crystal & symmetry & method & m$_{e}$* along a [m0] & conduction-band effective mass along c [m0] \\
\hline
La2CuO4 & Cmce & DFT-r2SCAN & 1.1 & 1.1 \\